Calculated properties

Crystal & Space group & Case & Functional & Remark & Result \\
\hline
WMo$_3$Te$_2$Se$_6$ & P3m1 & CB electrons & r²SCAN + spin-orbit coupling & The undoped crystal's own electrons and holes change the coefficient by 10 μV/K or more up to 10¹⁸ per cm³ at 600 K and up to 10¹⁹ at 900 K, and the second set's often at heavier doping and lower temperature too. Those values hang on the gap, and on giving electrons and holes the same relaxation time. r2SCAN usually makes a gap too narrow. HSE06 gives these bands a gap of 0.83 eV & thermopower S with 1e+18 carriers/cm³ at 900 K -153 uV/K; thermopower S with 1e+19 carriers/cm³ at 900 K -302 uV/K; thermopower S with 1e+20 carriers/cm³ at 900 K -304 uV/K; thermopower S with 1e+21 carriers/cm³ at 900 K -139 uV/K \\
Y$_2$RuGa$_3$ & R-3m & - & DFT-r2SCAN & - & interband imaginary permittivity ε″ at 3 eV 14; interband imaginary permittivity ε″ at 5 eV 9.7 \\
ordered Sn$_{0.5}$Ge$_{2.5}$Pb$_2$ & R3m & - & DFT (LDA) & - & ΔH$_f$ 0.2 eV atom⁻¹ \\
Bi$_2$CuTaO$_6$ & P2$_1$/c & - & DFT-r2SCAN & - & energy offset between the first and second valence bands 0.00 eV \\
CsPdTe & C2/m & - & r²SCAN+rVV10 & - & interband imaginary permittivity ε″ at 3 eV 3.4; interband imaginary permittivity ε″ at 5 eV 4.8 \\
HoAs & Fm-3m & - & DFT-HSE06 & - & intrinsic Seebeck coefficient at 300 K -6 uV/K; intrinsic Seebeck coefficient at 600 K -10 uV/K; intrinsic Seebeck coefficient at 900 K -14 uV/K \\
Hf5Sn3Ge & P63/mcm & - & DFT-r2SCAN & - & ΔH$_f$ -0.6 eV atom⁻¹ \\
Cr$_3$GaN & P-4m2 & - & DFT-r2SCAN & - & shear modulus 67.7 GPa; modulus of elasticity 173 GPa; Poisson coefficient 0.28; theoretical density 6.35 g/cm³; K 128 GPa; universal anisotropy factor A$_U$ 0.37 \\
AgAlMo2O8 & C2/c & - & DFT-r2SCAN & - & mean atoms-in-molecules (AIM) charge on Ag 0.77 e; mean atoms-in-molecules (AIM) charge on Al 2.61 e; mean atoms-in-molecules (AIM) charge on Mo 2.76 e; mean atoms-in-molecules (AIM) charge on O -1.11 e \\
Ti$_5$Cu$_3$ & P-4m2 & - & EAM (force field) & doubtful: it relaxed to a cell whose proportions differ from the given one's by over 8%; without LO-TO splitting & highest-frequency Γ mode without LO–TO splitting 448 1/cm \\
NaPO$_3$NH$_3$ & P6$_3$ & CB electrons & HSE06 + spin-orbit coupling & - & thermopower S with 1e+18 carriers/cm³ at 900 K -548 uV/K; thermopower S with 1e+19 carriers/cm³ at 900 K -352 uV/K; thermopower S with 1e+20 carriers/cm³ at 900 K -167 uV/K \\
Hf$_2$Ta$_2$CN$_3$ & P-3m1 & substitutional Mo impurity at the Ta site, 1 in 8 & DFT-PBEsol & - & substitution energy 1.3 eV \\
NiAs-type NiBi & P63/mmc & - & DFT-r2SCAN & - & electron-phonon resistivity at 300 K 10 μΩ-cm \\
LaScAg$_2$F$_8$ & I4/mmm & - & SevenNet-0 (machine-learned potential) & - & isotropic shear modulus μ (Hill approximation) 19.03 GPa; isotropic Young's modulus in the Voigt–Reuss–Hill (VRH) scheme 51.97 GPa; ω$_{max}$(Γ) of the simulation cell 430.8 1/cm; Hill-averaged Poisson ratio 0.365; v$_L$ (polycrystal) 4.171 km s⁻¹; transverse sound velocity v$_t$ of the polycrystalline aggregate 1.921 km s⁻¹ \\
Ca2MoO5 & C2 & - & DFT-r2SCAN & - & elastic stiffness C44 15.5 GPa; elastic stiffness C55 48.7 GPa; elastic stiffness C66 36.6 GPa; elastic stiffness C15 -18.5 GPa; elastic stiffness C25 8.6 GPa; elastic stiffness C35 -11.3 GPa \\
NiCo$_3$Ge$_6$Te$_6$(0001) & R-3 & - & DFT-r2SCAN & - & work function Φ 4.7 eV \\
Bi$_2$FeS$_4$ & Pnma & - & HSE06, on the structure from r²SCAN & - & high-frequency dielectric constant 10.36 \\
SiSe$_2$ & I4/mcm & substitutional As impurity at the Si site & DFT-HSE06 & - & (1+/0) thermodynamic transition level above the valence band edge 0.69 eV; (1+/0) thermodynamic transition level below the conduction band edge 1.81 eV; (0/1-) thermodynamic transition level above the valence band edge 1.45 eV; (0/1-) thermodynamic transition level below the conduction band edge 1.06 eV \\
LiNdTiO4 & P4/nmm & - & DFT-r2SCAN & - & root mean square atomic displacement (O, ∥ c, 298 K) 0.091 Å; rms thermal displacement of O atoms normal to the c axis at 298 K 0.086 Å \\
RbCaBr$_3$ & Pnma & - & r²SCAN+rVV10 & - & shear modulus 10.1 GPa; modulus of elasticity 26.5 GPa; Poisson coefficient 0.30; theoretical density 3.55 g/cm³; K 22.2 GPa; universal anisotropy factor A$_U$ 0.68 \\
CsSbO$_2$ & C2/c & - & DFT-r2SCAN & - & elastic stiffness C46 -4.9 GPa \\
NaLi2UCl6 & R3 & - & r²SCAN+U shifted to the HSE06 gap & - & n$_o$(589 nm) 1.77; index of refraction for c-polarized light (589 nm) 1.76 \\
K2NiF6 & R-3m & temperature: 300 & DFT-r2SCAN & - & lattice thermal conductivity along the c axis at 300 K (BTE, r2SCAN) 0.65 W m-1 K-1 \\
Zr$_6$Pd$_5$Cu & P-1 & - & DFT-r2SCAN & - & ΔH$_f$ -0.5 eV atom⁻¹ \\
Ba3ZnB5O10(PO4) & Pmn2_1 & - & DFT-r2SCAN & - & bulk modulus K 81 GPa \\
Ba$_4$Cu$_3$TiO$_9$ & Pm-3n & - & r²SCAN shifted to the HSE06 gap & - & direct absorption onset at α = 10 μm⁻¹ 2.98 eV; direct-transition absorption coefficient α(589 nm) 0.00 per μm; ideal PCE at 0.5 μm absorber thickness (direct transitions only) 4.8 % \\
Y$_8$Al(101) & I4/mmm & 8.7 Å film & DFT-r2SCAN & doubtful: it includes the strain energy of another functional's geometry & surface energy per unit area 1.1 J m-2 \\
Ca2BiVO6 & Cmc21 & - & r²SCAN with HSE06 band edges & only lower bounds & n-type Fermi-level limit below the conduction band edge 0.93 eV \\
NiRe$_2$O$_8$ & C2/m & - & r²SCAN+U+rVV10 & - & nickel site moment 1.72 μB \\
NaBa2YTe4 & P2/m & - & r²SCAN+rVV10 shifted to the HSE06 gap & - & computed absorption onset relative to the band gap 0.91 eV; direct absorption onset at α = 10 μm⁻¹ 2.61 eV; direct-transition absorption coefficient α(589 nm) 0.18 per μm; ideal PCE at 0.5 μm absorber thickness (direct transitions only) 10.7 % \\
Y4ZrSb5 & I4/m & - & r²SCAN+rVV10 & - & N(E$_F$) 0.26 per eV per atom \\
CsAsSe2 & Pbca & interstitial Se & DFT-HSE06 & further charges may be stable & (0/2-) thermodynamic transition level above the valence band edge 1.53 eV; (0/2-) thermodynamic transition level below the conduction band edge 0.47 eV \\